* Fe2CuCsI8 (space group No. 12): r2SCAN+U+rVV10 magnitude of the Cu quadrupole coupling constant 7.61 MHz, highest nuclear quadrupole resonance frequency of copper 3.95 MHz, electric field gradient Vzz at Fe -1.57 ×10²¹ V/m², electric field gradient asymmetry η at the iron nucleus 0.91
* amorphous Hf33.33O66.67, point defect Be_Hf: HSE06 (remark: this method failed its lab check; a learned potential made the glass) site-to-site standard deviation of the ε(0/-1) transition level relative to the valence band maximum 0.23 eV, site-to-site standard deviation of the ε(-1/-2) transition level relative to the valence band maximum 0.39 eV, site-to-site standard deviation of the ε(0/-2) transition level relative to the valence band maximum 0.19 eV
* ZnCd2Se2S (space group No. 36): r2SCAN+rVV10 elastic stiffness constant C44 16.6 GPa, elastic stiffness constant C55 16.2 GPa, elastic stiffness constant C66 17.9 GPa
* Ir3Mn (space group No. 166): r2SCAN elastic shear modulus 181 GPa, modulus of elasticity 449 GPa